At the r²SCAN, harmonic level, Ba9Sc2Si6O24 (space group #148) shows a ratio of the lowest phonon gap's upper edge to its lower (1 if there is no gap) by r2SCAN of 1.12, a zero-point energy by r2SCAN of 69.6 meV per atom and a vibrational entropy at 298 K by r2SCAN of 931 J/(mol K).
According to PBEsol+DMFT, Mo2W5 (space group R-3m) has an electronic heat capacity coefficient γ of 7.490 mJ/(mol K²).
At the r²SCAN level, CsPb(CO3)2 (space group #15) shows an energy above hull of 53 meV/atom, a cohesive energy of 5.06 eV/atom, a states at Fermi level of 0.24 per eV per atom, an unenhanced Sommerfeld coefficient of 5.7 mJ/(mol K²), a density of 4.72 g/cm³ and a formation energy with spin-orbit coupling of -1.451 eV/atom.
According to PBEsol+DMFT, LaY2Co2B2O3 (space group I4/mmm) (-0.5% biaxial strain in the (001) plane) has an electronic heat capacity coefficient γ of 7.36 mJ/(mol K²).
According to PBEsol+DMFT, Ti2MnFePt2Al2 (space group #115) has an electronic heat capacity coefficient γ of 30.360 mJ/(mol K²).
According to PBEsol+DMFT, Zr2Ti3VO2 (space group Imm2) has an electronic heat capacity coefficient γ of 16.744 mJ/(mol K²).
At the r²SCAN level, Ni5Pt6Zn (space group #71) shows an energy above hull of 8 meV/atom, a cohesive energy of 5.11 eV/atom, a states at Fermi level of 0.80 per eV per atom, an unenhanced Sommerfeld coefficient of 22.7 mJ/(mol K²), a density of 15.91 g/cm³ and a formation energy with spin-orbit coupling of -0.195 eV/atom.
At the r²SCAN level, B5Fe70P18Si7 metallic glass (remark: a learned potential made the glass) shows a vibrational entropy at 300 K of 3.21 k_B per atom and a zero-point energy of 44.1 meV/atom.
At the r²SCAN level, Sc6NiSb2 (space group #189) shows an energy above hull of 9 meV/atom, a cohesive energy of 4.47 eV/atom, a states at Fermi level of 0.66 per eV per atom, an unenhanced Sommerfeld coefficient of 13.95 mJ/(mol K²), a density of 4.80 g/cm³ and a formation energy with spin-orbit coupling of -0.704 eV/atom.
At the r²SCAN level, Ca3Pt2Ge4 (space group C2/m) shows an energy above hull of 34 meV/atom, a cohesive energy of 4.52 eV/atom, a states at Fermi level of 0.38 per eV per atom, an unenhanced Sommerfeld coefficient of 8.01 mJ/(mol K²), a density of 7.00 g/cm³ and a formation energy with spin-orbit coupling of -0.827 eV/atom.
According to r²SCAN, Ir3PtAl4 (space group P4/mmm) has an energy above hull of 37 meV/atom, a cohesive energy of 6.20 eV/atom, a states at Fermi level of 0.17 per eV per atom, an unenhanced Sommerfeld coefficient of 3.28 mJ/(mol K²), a density of 13.31 g/cm³ and a formation energy with spin-orbit coupling of -0.987 eV/atom.
According to r²SCAN, Y12Fe6Sb (space group #204) has an energy above hull of 107 meV/atom, a cohesive energy of 4.28 eV/atom, a states at Fermi level of 0.90 per eV per atom, an unenhanced Sommerfeld coefficient of 40.3 mJ/(mol K²), a density of 5.32 g/cm³ and a formation energy with spin-orbit coupling of -0.067 eV/atom.
According to r²SCAN, Y2RhSbO7 (space group #74) has a vibrational entropy (50 K) of 9 J/(mol K), a vibrational entropy (100 K) of 43 J/(mol K), a vibrational entropy (200 K) of 125 J/(mol K), a vibrational entropy (298 K) of 199 J/(mol K), a vibrational entropy (600 K) of 363 J/(mol K) and a vibrational entropy (1000 K) of 496 J/(mol K).
According to PBEsol, PtAs2 (space group #205) has a lowest optical phonon at the zone centre (negative if imaginary) of 100.8 cm⁻¹, a mean linear thermal expansion coefficient at 300 K of 6.655 10⁻⁶/K, a mean Grüneisen parameter at 300 K of 1.456, a heat capacity at constant pressure at 300 K of 69.87 J/(mol K) and an entropy at 298.15 K of 89.13 J/(mol K).
According to r²SCAN, CsCl-type ZrIr has an energy above hull of 129 meV/atom, a cohesive energy of 7.25 eV/atom, a states at Fermi level of 0.86 per eV per atom, an unenhanced Sommerfeld coefficient of 4.08 mJ/(mol K²), a density of 13.18 g/cm³ and a formation energy with spin-orbit coupling of -0.830 eV/atom.
At the r²SCAN level, Ca2MgIr4P3 (space group #115) shows an energy above hull of 81 meV/atom, a cohesive energy of 5.31 eV/atom, a states at Fermi level of 0.33 per eV per atom, an unenhanced Sommerfeld coefficient of 7.8 mJ/(mol K²), a density of 9.72 g/cm³ and a formation energy with spin-orbit coupling of -0.833 eV/atom.
According to r²SCAN, CaCuZnSn2 (space group I-4m2) has an energy above hull of 69 meV/atom, a cohesive energy of 3.10 eV/atom, a states at Fermi level of 0.20 per eV per atom, an unenhanced Sommerfeld coefficient of 2.30 mJ/(mol K²), a density of 6.07 g/cm³ and a formation energy with spin-orbit coupling of -0.305 eV/atom.
According to PBEsol+DMFT, Sc2TiTe4 (space group #65) has an electronic heat capacity coefficient γ of 36.470 mJ/(mol K²).
According to r²SCAN, K2AuPO4 (space group #11) has an isochoric heat capacity (50 K) of 50.4 J/(mol K), an isochoric heat capacity (100 K) of 91.2 J/(mol K), an isochoric heat capacity (200 K) of 128.8 J/(mol K), an isochoric heat capacity (298 K) of 150.4 J/(mol K), an isochoric heat capacity (600 K) of 180.8 J/(mol K) and an isochoric heat capacity (1000 K) of 192.0 J/(mol K).
At the r²SCAN level, HfNbMnCo (space group #216) shows an energy above hull of 124 meV/atom, a cohesive energy of 5.30 eV/atom, a states at Fermi level of 0.46 per eV per atom, an unenhanced Sommerfeld coefficient of 4.36 mJ/(mol K²), a density of 10.69 g/cm³ and a formation energy with spin-orbit coupling of -0.117 eV/atom.
According to PBEsol+DMFT, Zr2MnB4 (space group Immm) has an electronic heat capacity coefficient γ of 46.060 mJ/(mol K²).
At the r²SCAN+rVV10 level, a-As17Se83 (remark: a learned potential made the glass) shows a vibrational entropy at 300 K of 5.28 k_B per atom and a zero-point energy of 24.8 meV/atom.
According to PBEsol+DMFT, Ti3Ir2Ga3 (space group #189) has an electronic heat capacity coefficient γ of 6.608 mJ/(mol K²).
According to r²SCAN+rVV10, Bi4Te3Se3 (space group Cm) has an isochoric heat capacity (50 K) of 146 J/(mol K), an isochoric heat capacity (100 K) of 213 J/(mol K), an isochoric heat capacity (200 K) of 239 J/(mol K), an isochoric heat capacity (298 K) of 245 J/(mol K), an isochoric heat capacity (600 K) of 248 J/(mol K) and an isochoric heat capacity (1000 K) of 249 J/(mol K).